Computed values

## Rb₂Mn₂O₃ in P2₁/c, temperature: 300
Boltzmann equation in PET-OMat, on a structure that the potential relaxed and DFT didn't results
average κ_L at 300 K (MLIP, BTE): 1.66 W/(m·K)
lattice thermal conductivity along the most conductive direction at 300 K from the Boltzmann transport equation with a machine-learned potential: 1.88 W/(m·K)
LTC in the most thermally resistive direction at 300 K from the phonon Boltzmann equation with MLIP force constants: 1.41 W/(m·K)
ratio of maximum to minimum directional lattice thermal conductivity at 300 K from the Boltzmann transport equation with a machine learning interatomic potential: 1.33
isotropic average of κ_l at 300 K in the absence of isotopic disorder (MLFF-based Boltzmann transport calculation): 1.66 W/(m·K)
MLIP-predicted mean relative line width of the phonon modes at 300 K from the Peierls-Boltzmann equation: 4.50 %

## Mg2VN3 in C2/c, (111) surface, ending in N over Mg2VN2, from the bulk band edges
HSE results
surface ionization potential (IP): 4.2 eV

## Zr3Fe2Pd2As4 in Pm
r²SCAN results
⟨q_Bader⟩(Zr): 1.61 e
⟨q_Bader⟩(Fe): 0.12 e
⟨q_Bader⟩(Pd): -0.50 e
⟨q_Bader⟩(As): -1.02 e

## Ra5Ta4O15 in P-3m1
DD-r2SCANH with spin-orbit coupling results
calculated E_g: 5.3 eV

## CaLa₂ThN₄ in I4/mmm
r²SCAN results
EFG tensor eigenvalue V_zz for Ca: 4.63 ×10²¹ V/m²
η_Q(Ca): 0.00
absolute value of eQV_zz/h at the calcium nucleus: 4.57 MHz
maximum calcium nuclear quadrupole resonance (NQR) frequency: 0.979 MHz
EFG tensor eigenvalue V_zz for La: 1.38 ×10²¹ V/m²
η_Q(La): 0.00

## HfZrSe₄ in C2/m
r2SCAN+rVV10 results
bulk modulus K: 33 GPa

## PbSn₃Te₄ in Cmmm
GGA-PBEsol results
formation energy from the elements: -0.3 eV atom⁻¹

## WPd6Au in P4/mmm
r²SCAN results
absorption cross section per unit volume of a small sphere in water from 400 to 700 nm: 9.4 μm²/μm³
absorption cross section per unit volume of a small sphere in water from 700 to 1350 nm: 2.2 μm²/μm³

## Ni3Cu in Pmmn
r²SCAN results
magnetization: 0.50 T
spin polarization at the Fermi level: -65 %

## CuTaO₃ in C2/m
r2SCAN+rVV10 results
net magnetic moment μ: 0.0 μB per atom

## Ia-3 Dy2O3(110) on Fm-3m PbS(100)
r2SCAN+rVV10 with HSE06 band edges results
remark: 4f levels left out
valence band offset of Dy₂O₃ with respect to PbS: -2.71 eV
conduction band offset of Dy₂O₃ with respect to PbS: 2.34 eV

## BaSbF₅ in Pbcm
r²SCAN results
hole effective mass along c: 2.3 m₀
hole effective mass along a: 3.5 m₀
hole mass along the b-axis: 3.5 m₀